First-principles data

r2SCAN meta-GGA predicts that LaTi2Ga4 in I4/mmm has a lanthanum electric field gradient (Vzz) of 7.74 ×10²¹ V/m², an asymmetry parameter η of the La EFG tensor of 0.00, an unsigned quadrupole coupling constant (QCC) of La of 38.6 MHz, a highest pure quadrupole resonance frequency of lanthanum of 8.26 MHz, a titanium electric field gradient (Vzz) of -1.22 ×10²¹ V/m² and an asymmetry parameter η of the Ti EFG tensor of 0.00.
r2SCAN meta-GGA predicts that wurtz-kesterite SnZnLi2Se4 has a frequency of the most intense Raman mode of 197 cm⁻¹, an area fraction of the most intense Raman line in per cent of 28, a differential Raman cross section per unit volume of the strongest line of 1200 ×10⁻⁹ per cm per sr, a Raman efficiency (total) of 4100 ×10⁻⁹ per cm per sr and an average ion-clamped dielectric constant of 5.39.
r²SCAN+U gives quadruple perovskite Mn4Cu3PrO12 a formation energy per atom of -1.84 eV/atom.
r2SCAN meta-GGA gives IrRuO4 in Cmmm a shear modulus of elasticity of 107 GPa, an E-modulus of 284 GPa, a transverse contraction ratio of 0.33, a D_calc of 9.39 g cm⁻³, a K of 278 GPa and an A^U of 3.4.